Calculated properties

Compound & Symmetry & System & Functional & Longitudinal modulus, as AMSET was given it [GPa] \\
\hline
Ru2InGa4Al & Pnnm & temperature: 600, bands: hse06, carriers: holes, doping: 19 & strained cells' stresses (r²SCAN) & 204 \\
TaCu₃Po₄ & Fmm2, orthorhombic & - & strained cells' stresses (r²SCAN) & 57 \\
AlSb & F4̄3m, cubic & - & strained cells' stresses (r²SCAN+rVV10) & 100 \\
NaCuSe2 & P21/c & temperature: 600, bands: hse06, carriers: electrons, doping: 19 & strained cells' stresses (r²SCAN+rVV10) & 64 \\
Pd3SnO8 & Pmn21 & - & strained cells' stresses (r²SCAN) & 329 \\
KBaYWO6 & F-43m & temperature: 900, bands: hse06, carriers: electrons, doping: 19 & strained cells' stresses (r²SCAN) & 258 \\